According to DFT-PBEsol, MnFeF6 [R-3] (at the lattice parameters of MnNiF6) has an average distance from each atom to its closest neighbor of 1.846 angstrom and a Fe-site bond length averaged over the 6 nearest neighbours of 1.954 angstrom.